With PET-OMat-S (machine-learned potential), we obtain for AgMnO₂ (P6₃/mmc, hexagonal) (remark: doubtful: it relaxed to a cell whose proportions differ from the given one's by over 8%) a unit cell volume of 104.1 Å³ and a number of atoms in the cell of 8.
With r²SCAN, we obtain for thortveitite-type In2Ge2O7 (C2/m) a unit cell volume (22 atoms) of 285.3 Å³.
With GGA-PBEsol, we obtain for NbWMo₂Si₈ (P4/mmm, tetragonal) a unit cell volume (Z = 1) of 162.9 Å³ and a volume per atom of 13.57 Å³.
Calculations on M'-LuTaO4 (P2/c) with r²SCAN yield a unit cell volume of 143.5 Å³, a number of atoms in the cell of 12 and a volume per atom of 11.96 Å³.
Calculations on CdZnO2 (P-4m2) with PET-OMAD-S (machine-learned potential) yield a unit cell volume of 55.21 Å³, a number of formula units Z of 1 and a volume per atom of 13.80 Å³.
With GGA-PBEsol, we obtain for Cd₂HgSeTe₂ (Cm, monoclinic) a unit cell volume (12 atoms) of 386.2 Å³.
With r²SCAN, we obtain for Ca₃Co₂PdN₂ (P4̄m2, tetragonal) a unit cell volume (8 atoms) of 133.0 Å³ and a volume per atom of 16.63 Å³.
With r²SCAN, we obtain for disodium oxide (Na₂O) (Pnma, orthorhombic) a unit cell volume of 154.7 Å³ and a number of atoms in the cell of 12.
With r2SCAN-L, we obtain for stannite Zn₂CuInS₄ (I4̄2m, tetragonal) a unit cell volume (Z = 2) of 327.2 Å³.
Calculations on Cs₃HoY₂S₆ (C2/m, monoclinic) with r2SCAN+rVV10 yield a unit cell volume of 684.2 Å³, a number of formula units Z of 2 and a volume per atom of 28.51 Å³.
With PW91, we obtain for Hf3Ti2N5 (I4/mmm) a unit cell volume (20 atoms) of 219.9 Å³.
With SevenNet-l3i5+D3(BJ) (machine-learned potential), we obtain for TlHTe (P-1) a unit cell volume of 173.0 Å³ and a number of atoms in the cell of 6.
With GGA-PBEsol, we obtain for Fe₄PdPt₃ (C222, orthorhombic) a unit cell volume (Z = 2) of 214.3 Å³ and a volume per atom of 13.39 Å³.
Calculations on Cs₃PuBr₆ (P2₁/c, monoclinic) with r2SCAN+U yield a unit cell volume (20 atoms) of 909.4 Å³ and a volume per atom of 45.47 Å³.
With GGA-PBE, we obtain for hcp gadolinium metal (P6₃/mmc, hexagonal) a unit cell volume (2 atoms) of 65.78 Å³.
With MACE-MPA-0 (machine-learned potential), we obtain for Ta₄Ir₅P₅ (I4̄, tetragonal) a unit cell volume (Z = 2) of 503.0 Å³.
Calculations on CuPtAg4 (C2/m) with r²SCAN yield a unit cell volume of 191.8 Å³, a number of formula units Z of 2 and a volume per atom of 15.98 Å³.
Calculations on SrBiFeMnO6 (R3) with GGA-PBE yield a unit cell volume (hexagonal axes, 30 atoms) of 361.9 Å³.
Calculations on BeIn₅O₈ (F4̄3m, cubic) with GGA-PBEsol yield a unit cell volume (Z = 4) of 708.9 Å³.
With r2SCAN+rVV10, we obtain for Ag₃GaI₄ (P1, triclinic) a unit cell volume of 2630 Å³, a number of atoms in the cell of 80 and a volume per atom of 32.87 Å³.
Calculations on La₄GeSi₃ (Pmm2, orthorhombic) with r²SCAN yield a unit cell volume of 209.6 Å³, a number of atoms in the cell of 8 and a volume per atom of 26.20 Å³.
Calculations on K₃BiS₃ (P2₁3, cubic) with r2SCAN+rVV10 yield a unit cell volume of 821.8 Å³, a number of formula units Z of 4 and a volume per atom of 29.35 Å³.
With r2SCAN+rVV10, we obtain for silver tetraiodomercurate(II) (Ag₂HgI₄) (I4̄2m, tetragonal) a unit cell volume of 511.3 Å³ and a number of formula units Z of 2.
Calculations on FeSc₂Te₄ (C2/m, monoclinic) with r2SCAN+rVV10 yield a unit cell volume (Z = 2) of 374.4 Å³.
With r2SCAN+rVV10, we obtain for iodine heptafluoride (IF₇) (Aea2, orthorhombic) a unit cell volume of 441.0 Å³ and a number of formula units Z of 4.
Calculations on In₃GaSe₄ (Pm3̄m, cubic) with GGA-PBEsol yield a unit cell volume of 187.6 Å³ and a number of atoms in the cell of 8.
With r²SCAN, we obtain for Mg₇MoO₄(O₂)₆ (P1, triclinic) a unit cell volume of 236.2 Å³, a number of atoms in the cell of 24 and a volume per atom of 9.840 Å³.
With GGA-PBE, we obtain for TaWC₂ (Imm2, orthorhombic) a unit cell volume (Z = 2) of 87.35 Å³.
With PET-OMat-S (machine-learned potential), we obtain for Rb₂HfBr₄I₂ (C2/m, monoclinic) a unit cell volume (18 atoms) of 741.4 Å³.
Calculations on FeV₂TeS₅ (Cm, monoclinic) with rVV10 yield a unit cell volume (18 atoms) of 345.7 Å³ and a volume per atom of 19.20 Å³.
Calculations on Al₂PI₂Br (I4̄2d, tetragonal) with r²SCAN yield a unit cell volume (Z = 16) of 3021 Å³ and a volume per atom of 31.47 Å³.
Calculations on Sm2Ti2O5S2 (I4/mmm) with LAK yield a unit cell volume of 346.1 Å³ and a number of atoms in the cell of 22.